When Cu2CdGeSe4 (I-42m) is measured, the band gap is 1.29 eV (stannite, 300 K, indirect). Within r2SCAN, tetragonal copper cadmium germanium selenide is found to have a computed electronic band gap of 0.2 eV.

Within r²SCAN+U, K3Np(PO4)2 (P2_1/m) is found to have a cell volume per atom of 14 Å3/atom.

Within r²SCAN+rVV10, Pb2In2STe4 (R3m) (at the lattice parameters of Pb2Bi2STe4) is found to have a lowest optical phonon frequency at Γ (imaginary shown as negative) of -35.67 cm^-1.

KCO (I4/mmm) was studied in r2SCAN (remark: elastically unstable), where its stiffness matrix element C11 equals 58.2 GPa, its stiffness matrix element C12 equals 31.6 GPa, its stiffness matrix element C13 equals 10.6 GPa, its stiffness matrix element C33 equals 101 GPa, its stiffness matrix element C44 equals -9.3 GPa and its stiffness matrix element C66 equals 29.3 GPa.